{"compound": "B2 SrS (110) surface", "system": "terminated by SrS over SrS", "method": "DFT-r2SCAN", "outward relaxation of surface Sr atoms relative to the slab center [Å]": -0.10, "outward relaxation of surface S atoms relative to the slab center [Å]": -0.02}
{"compound": "orthorhombic CoZnPF", "space_group": "Cmc21, No. 36", "method": "the learned potential PET-OMATPES, at its own relaxed structure and not DFT's", "volume V after geometry optimisation with a machine-learned force field [A^3/atom]": 12.19, "formation energy from a machine learning potential at its own optimized geometries [eV/atom]": -1.176, "MLIP energy above competing phases (MLIP-relaxed structures) [meV/atom]": 61}
{"compound": "monoclinic CuIrTe4", "space_group": "C2/m, No. 12", "system": "Mössbauer signal from 193Ir nuclei", "method": "r²SCAN+rVV10", "isomer shift (IS) at the Ir site relative to Ir metal [mm/s]": -0.66}
{"compound": "triclinic CsHg2PuBr8", "space_group": "P-1, No. 2", "method": "r²SCAN+rVV10", "E_hull [meV/atom]": 61, "energy of cohesion [eV/atom]": 2.71, "D_calc [g/cm^3]": 5.49, "DFT+SOC formation energy [eV/atom]": -1.211}
{"compound": "BiAsTe2S", "space_group": "P2/m", "method": "PET-MAD-S 1.6+D3(BJ) (machine-learned potential)", "formation energy from the elements [eV/atom]": -0.20}
{"compound": "orthorhombic Sr5(BO3)3Cl", "space_group": "C2221, No. 20", "method": "DFT-r2SCAN", "shear modulus of elasticity [GPa]": 30.3, "elastic modulus [GPa]": 80.7, "transverse contraction ratio": 0.33, "D_calc [g/cm^3]": 4.09, "bulk modulus [GPa]": 78.5, "elastic anisotropy (universal index)": 0.57}
{"compound": "Rh5Al6", "space_group": "Immm", "method": "DFT-r2SCAN", "avg. Bader charge (Rh) [e]": -2.39, "avg. Bader charge (Al) [e]": 1.99}
{"compound": "cubic Nb(111) on top of hexagonal PbI2(0001) [4H polytype]", "method": "r²SCAN+rVV10", "remark": "this method failed a lab check: work of separation", "interfacial work of separation [J/m²]": 0.76}
{"compound": "monoclinic Li8Pb3 (110) surface", "space_group": "C2/m, No. 12", "system": "t_film = 8.1 Å", "method": "r²SCAN+rVV10+SOC", "calculated electronic band gap [eV]": 0.00}
{"compound": "Sr2Ni4Ga3Si", "space_group": "P-4m2", "method": "DFT-r2SCAN", "imaginary part of the interband dielectric function at 3 eV": 6.9, "imaginary part of the interband dielectric function at 5 eV": 5.7}
{"compound": "triclinic BaLaMnF7", "space_group": "P-1, No. 2", "method": "r²SCAN+U", "D_calc [g/cm^3]": 5.06, "E_hull (compound itself excluded from the hull) [meV/atom]": 25}
{"compound": "tetragonal SrMgBiF", "space_group": "P4/nmm, No. 129", "system": "at 600 kelvin", "method": "r²SCAN+rVV10", "phonon frequency below which 50% of the heat is carried for a grain size of 100 nm [cm⁻¹]": 54, "phonon frequency below which 90% of the heat is carried for a grain size of 100 nm [cm⁻¹]": 218}